First-principles data

[r²SCAN+U] Na2CoPdO4 (P2/m, monoclinic): effective density of states in the valence band at 300 K = 8e+19 cm^-3, splitting between the top valence band and the next same-spin band = 1.53 eV, magnitude of the VBM offset between spin channels = 1.18 eV
[DFT (r2SCAN)] NiCu4Au (C2/m, monoclinic): electronic density of states N(E_F) with SO coupling = 0.39 per eV per atom
[RPBE] AcAs5 (P21/m), (100) surface: carbon adsorption energy calculated with the RPBE functional = 4.32 eV
[DFT (r2SCAN)] TaWIr6 (P4/mmm, tetragonal): zz component of the Ta electric-field-gradient tensor in its principal axis system = -0.91 ×10²¹ V/m², EFG asymmetry parameter η at the Ta site = 0.00, abs(C_Q) for Ta = 69.5 MHz, highest ν_NQR(Ta) = 14.9 MHz, zz component of the W electric-field-gradient tensor in its principal axis system = 0.67 ×10²¹ V/m², EFG asymmetry parameter η at the W site = 0.00
[DFT (r2SCAN)] SnTaSe2 (C2, monoclinic): real part of the dielectric constant at a wavelength of 633 nm = 0.92, ε_2 at 633 nm = 10
[HSE06+SOC] C5H4Cl2Cu3N3 (P21/m, monoclinic), free carriers (electrons): maximum power factor divided by relaxation time at 300 K = 6.0 ×10¹⁰ W/(m K² s), maximum power factor divided by relaxation time at 600 K = 10 ×10¹⁰ W/(m K² s), maximum power factor divided by relaxation time at 900 K = 12 ×10¹⁰ W/(m K² s)
[DFT (r2SCAN)] V6MoGe (Cmmm, orthorhombic): enthalpy of formation = -0.19 eV atom⁻¹
[HSE06+SOC] Hf2TiPd4As4 (Pm, monoclinic): S (undoped, τ ∝ 1/DOS, 300 K) = 13 μV/K, S (undoped, τ ∝ 1/DOS, 600 K) = 14 μV/K, S (undoped, τ ∝ 1/DOS, 900 K) = 14 μV/K